DFT results

Bi2GaS4I (C2/m) (on the lattice of Bi2InS4I) was studied in BLYP, where its conduction-band effective mass equals 0.48 mₑ. Within r2SCAN and r2SCAN+rVV10, tetragonal CaAl$_{2}$Te$_{4}$ (P4/nbm) is found to have a frequency of the highest polar LO mode of 373 cm⁻¹. Within r2SCAN+rVV10, FeGa (P6/mmm) is found to have a net magnetization of 1.00 μ_B/atom. Within r2SCAN+rVV10, the 121Sb Mössbauer spectrum of BaSr2SbN (P4/mmm) is found to have an antimony isomer shift referenced to InSb of 1.43 mm/s, an eQV_zz(Sb) of -3.85 mm/s, a main component V$_{zz}$ of the EFG tensor at Sb of 8.77 ×10²¹ V/m² and an asymmetry parameter η of the Sb EFG tensor of 0.00. Within r2SCAN+U+rVV10, monoclinic WOF$_{3}$ (C2/m) is found to have a m$_{e}$* (19° from [101]) of 0.21 mₑ and a m$_{e}$* (19° from [10$\bar{1}$]) of 1.2 mₑ. Within PBEsol, monoclinic Zn$_{2}$SnAs$_{3}$ (Cm) (remark: doubtful: it relaxed to a cell whose proportions differ from the given one's by over 8%) is found to have an average DOS within approximately ±0.2 eV of the Fermi level of 0.396 states/eV per atom. Within r2SCAN, monoclinic TaV$_{2}$C$_{2}$ (C2/m) is found to have an E$_{f}$ of -0.63 eV/atom. a (101)-oriented tetragonal Y$_{5}$AgTe$_{4}$ surface (I4/m) (Te termination above Y and Te) was studied in r2SCAN+rVV10, where its work function equals 3.90 eV.